Within r2SCAN, Ba2Nb5O9 [P4/mmm] is found to have an rms atomic displacement of barium per Cartesian direction at 298 K of 0.078 Å, an rms atomic displacement of niobium per Cartesian direction at 298 K of 0.052 Å and an rms atomic displacement of oxygen per Cartesian direction at 298 K of 0.073 Å.
Within r2SCAN, Sr4Hf3SnO12 [P-1] is found to have an rms atomic displacement of strontium per Cartesian direction at 298 K of 0.084 Å, an rms atomic displacement of hafnium per Cartesian direction at 298 K of 0.054 Å, an rms atomic displacement of tin per Cartesian direction at 298 K of 0.052 Å and an rms atomic displacement of oxygen per Cartesian direction at 298 K of 0.087 Å.
Within r2SCAN, BaHo$_2$PdO$_5$ [#127] is found to have an rms atomic displacement of barium per Cartesian direction at 298 K of 0.081 Å, an rms atomic displacement of holmium per Cartesian direction at 298 K of 0.064 Å, an rms atomic displacement of palladium per Cartesian direction at 298 K of 0.058 Å and an rms atomic displacement of oxygen per Cartesian direction at 298 K of 0.088 Å.
BaW2O6 [C2/m] was studied in r²SCAN+U, where its rms atomic displacement of barium per Cartesian direction at 298 K equals 0.107 Å, its rms atomic displacement of tungsten per Cartesian direction at 298 K equals 0.083 Å and its rms atomic displacement of oxygen per Cartesian direction at 298 K equals 0.106 Å.